DFT results

* Cs4MgCl6 (R-3c): r²SCAN+rVV10 shear modulus 10 GPa, Young's modulus 25 GPa
* Bi₂CaRb₂Yb (P4̄m2): r²SCAN+rVV10 shear modulus 9.5 GPa, Young's modulus 24.5 GPa, Poisson ratio 0.28, density 5.32 g/cm³, hydrostatic bulk modulus 18.7 GPa, universal anisotropy index 0.98
* Mn₄NbW (P6₃mc): r²SCAN shear modulus 110 GPa, Young's modulus 253 GPa
* Fe₃Zn₂ (P1̄): r²SCAN shear modulus 57.5 GPa, Young's modulus 152 GPa, Poisson ratio 0.32, density 7.93 g/cm³, hydrostatic bulk modulus 138 GPa, universal anisotropy index 5.0